First-principles data

| Compound | Symmetry | Method | E above hull [meV per atom] | Cohesive energy Ec [eV/atom] | Density of states at the Fermi energy [per eV per atom] | Bare Sommerfeld coefficient [mJ/(mol K²)] | Calculated density [g/cm3] |
|---|---|---|---|---|---|---|---|
| Ca1 Ni6 P4 | P-6m2, no. 187 | r²SCAN | 75 | 4.60 | 0.48 | 12.4 | 6.41 |